Calculated properties

La<sub>2</sub>B<sub>8</sub>O<sub>15</sub> (space group P2/c) by r2SCAN => dimensionless Fröhlich hole–phonon coupling constant 7.39, averaged LO-phonon energy E<sub>LO</sub> 73 meV
Mn<sub>3</sub>Sb<sub>8</sub> (space group C2/c) by r2SCAN => calculated E<sub>gap</sub> 0.00 eV
R-3m PtCoO<sub>2</sub>(0001)/P2/c ScTaO<sub>4</sub>(110) interface by r²SCAN+rVV10 => minimum interfacial distance 2.02 Å, potential step due to the interface dipole 0.83 eV
Pt2SnSe6 (space group C2/m) by r²SCAN+rVV10 => r.m.s. amplitude of vibration of platinum parallel to the a axis at 298 K 0.091 Å, rms displacement of Pt along the b axis at 298 K 0.065 Å, root-mean-square displacement of platinum along the c axis at 298 K 0.078 Å, r.m.s. amplitude of vibration of tin parallel to the a axis at 298 K 0.122 Å, rms displacement of Sn along the b axis at 298 K 0.079 Å, root-mean-square displacement of tin along the c axis at 298 K 0.093 Å
Sr<sub>2</sub>InO<sub>3</sub>F (space group P4/nmm), keeping the Ba<sub>2</sub>InO<sub>3</sub>F lattice by SevenNet-0 (machine-learned potential) => lowest zone-center optical phonon frequency (negative if imaginary) -89.97 cm⁻¹
Ta<sub>6</sub>C<sub>3</sub>N (space group R3) by PBEsol => lowest zone-center optical phonon frequency (negative if imaginary) 120.1 cm⁻¹, ab-plane electron-phonon resistivity at 300 K 74.03 micro-ohm cm, phonon-limited resistivity along the c axis at 300 K 57.33 micro-ohm cm, electron-phonon coupling parameter 0.732, mean free path l<sub>e</sub> of conduction electrons at 300 K 2.533 nm
Cu<sub>5</sub>ZnAl<sub>2</sub> (space group P4/mmm) by r2SCAN => R at λ = 450 nm 52 %, R at λ = 550 nm 37 %, R at λ = 633 nm 70 %, R at λ = 650 nm 80 %
MgHg<sub>4</sub>SeTe<sub>4</sub> (space group Imm2) by HISS => calculated E<sub>gap</sub> 0.60 eV
Sc<sub>12</sub>In<sub>3</sub>Al (space group P4/mmm) by r2SCAN => closest Sc–Al contact distance 3.14 Å, distance between nearest scandium atoms 3.14 Å, closest Sc–In contact distance 3.19 Å
AuSb<sub>5</sub> (space group C2/m) by r²SCAN+rVV10 => free-carrier plasma energy without interband screening 7.65 eV, smallest principal Drude plasma energy ħω_p 6.77 eV, lowest-energy plasmon 15.53 eV, −ε<sub>1</sub>/ε<sub>2</sub> at 633 nm 1.9, absorptance averaged over the solar spectrum in the opaque limit 13 %, luminous transmittance T<sub>lum</sub> for a 10 nm thin film 16 %
TiMnSi (space group P-62m) by r2SCAN => bulk modulus 124 GPa
Ti<sub>7</sub>VN<sub>8</sub> (space group Fm-3m), neutral missing nitrogen atom, Wyckoff position 24e at (0.25, 0, 0), N-rich limit by r2SCAN => unrelaxed E<sub>form</sub> 3.19 eV, variation of the total magnetic moment -0.5 μ_B
CaGe4O9 (space group C2), Li on Ca's site by r²SCAN with HSE06 band edges => no. of unpaired e⁻ (charge +2) 1, no. of unpaired e⁻ (charge +1) 0.00, no. of unpaired e⁻ (charge 0) 1, no. of unpaired e⁻ (charge -1) 0.00
Ti<sub>3</sub>TaRu<sub>4</sub> (space group P4/mmm) by r2SCAN => density of states N(E) averaged over approximately E<sub>F</sub> ± 0.2 eV 0.382 states/eV per atom
Fr<sub>2</sub>NaTlF<sub>6</sub> (space group Fm-3m) by r²SCAN shifted to the HSE06 gap + spin-orbit coupling => refractive index in the long-wavelength limit 1.60, high-frequency relative permittivity 2.55, index of refraction at 589 nm 1.61, Abbe's number 54, direct absorption onset at α = 1 μm⁻¹ 5.30 eV, calculated energy difference ΔE (absorption onset minus band gap) 0.16 eV
Ti<sub>2</sub>Mn<sub>2</sub>Fe<sub>2</sub>GeSi (space group P-4m2) by r2SCAN => G 44.7 GPa, modulus of elasticity 120 GPa, Poisson ratio 0.34, ρ<sub>calc</sub> 6.54 g/cm³, bulk modulus −V(∂P/∂V) 127 GPa, A<sub>U</sub> 7.9